Compound; Space group; Case; Theory; Result
AlB2N3; P3m1, no. 156; ε_biax = +1% in the (11-20) plane; PBE0; calculated E_g (direct) 6.322 eV
ScCuTe2; P-421m; -; HSE06; "calculated E_g (direct) 1.017 eV; hole effective mass m_h* harmonically averaged over directions 0.244 m_e; VRH shear modulus G 27.88 GPa; modulus of elasticity (Hill average) 71.31 GPa; elastic constant C11 77.80 GPa; elastic constant C12 38.90 GPa"
BeZnGe2As4; I-4, no. 82; -; revPBE0; calculated E_g (direct) 2.191 eV
Li2H6PtO6; P-3; -1.5% biaxial strain in the (0001) plane; HSE06+D3; "calculated E_g (direct) 4.639 eV; energy relative to the unstrained structure 1.771 meV/atom; average of the two in-plane principal stresses (tension taken as positive) -2.068 GPa"